compound, symmetry, functional, mean distance from the Ta site to its 6 nearest neighbours [Å]
HfTaSeTe3, Pm, r2SCAN+rVV10, 2.776